With r2SCAN, we obtain for rhombohedral yttrium magnesium rhodium antimonide (YMgRh₄Sb₂) (#166) an intensity reflection coefficient at 450 nm of 45 %, an intensity reflection coefficient at 550 nm of 50 %, an intensity reflection coefficient at 633 nm of 51 % and an intensity reflection coefficient at 650 nm of 51 %.
Calculations on tetragonal hafnium gallium germanide (Hf₄GaGe) (#97) with r2SCAN yield an intensity reflection coefficient at 450 nm of 43 %, an intensity reflection coefficient at 550 nm of 42 %, an intensity reflection coefficient at 633 nm of 43 % and an intensity reflection coefficient at 650 nm of 44 %.
With r2SCAN, we obtain for tetragonal palladium indium silicide (Pd₇InSi₂) (#139) an intensity reflection coefficient at 450 nm of 54 %, an intensity reflection coefficient at 550 nm of 58 %, an intensity reflection coefficient at 633 nm of 60 % and an intensity reflection coefficient at 650 nm of 61 %.
Calculations on ScMgRh4Ga2 (P4/mmm) with r2SCAN yield an intensity reflection coefficient at 450 nm of 41 %, an intensity reflection coefficient at 550 nm of 52 %, an intensity reflection coefficient at 633 nm of 52 % and an intensity reflection coefficient at 650 nm of 51 %.